DFT results

rutile FeO2 / r²SCAN / incompressibility: 139 GPa
Au4In3Ga4 [Immm] / r²SCAN / ε2^inter(0.5 eV): 111 / ε2^inter(0.75 eV): 99 / ε2^inter(1 eV): 76 / ε2^inter(1.25 eV): 55 / ε2^inter(1.5 eV): 39 / ε2^inter(2 eV): 23